Calculated properties

| Crystal | Symmetry | Case | Method | Remark | Result |
|---|---|---|---|---|---|
| Ta-Fe-In compound Ta3Fe8In | P3m1 | - | DFT-r2SCAN | - | rigidity modulus 90.8 GPa; Young modulus 232 GPa; Poisson's ratio ν 0.28; theoretical density 11.2 g/cm^3; bulk modulus −V(∂P/∂V) 175 GPa; elastic anisotropy index Aᵁ 0.16 |
| SnZnCuAgTe4 | I-4 | - | r²SCAN+rVV10 | without scattering by electrons | κ_lat along the a axis at room temperature from the phonon Boltzmann equation in r2SCAN 3.53 W m-1 K-1; r2SCAN lattice thermal conductivity κL in the b direction at room temperature from the phonon Boltzmann equation 3.53 W m-1 K-1; κL,c(300 K) from DFT (r2SCAN) + phonon BTE 2.94 W m-1 K-1; mean κ_lat at room temperature with no phonon–isotope scattering (r2SCAN phonon BTE) 3.37 W m-1 K-1; highest principal lattice thermal conductivity (LTC) at room temperature from an r2SCAN phonon BTE calculation 3.53 W m-1 K-1 |
| CoGeTe | Pbca | H interstitial | r²SCAN with HSE06 band edges | - | (0/+1) defect level above the top of the valence band 0.78 eV; (0/+1) defect level below the bottom of the conduction band 0.01 eV |
| (11-20)-oriented ordered In0.25Al0.75As0.5Sb0.5 surface | P3m1 | 6.4 Å film | optB88-vdW | - | VBM depth below vacuum 5.3 eV |
| Ba3Lu2O7 (barium lutetium oxide) | I4/mmm | - | DFT-r2SCAN | - | absorption cross section per particle volume (C_abs/V) for a small sphere immersed in water, 400 to 700 nm 14 μm²/μm³; absorption cross section per particle volume (C_abs/V) for a small sphere immersed in water, 700 to 1350 nm 24 μm²/μm³ |
| BaCa2MgAg4 | R-3m | - | DFT-r2SCAN | - | formation energy per atom -0.2 eV per atom |
| CsCoRe2O8 (cesium cobalt rhenium oxide) | C2/m | - | DFT-HSE06 | - | calculated Eg 0.7 eV |
| Zn2Sn3O8 (zinc tin oxide) | P63mc | at 300 K | DFT-r2SCAN | - | 50% thermal conductivity accumulation frequency 60 1/cm; 90% thermal conductivity accumulation frequency 160 1/cm |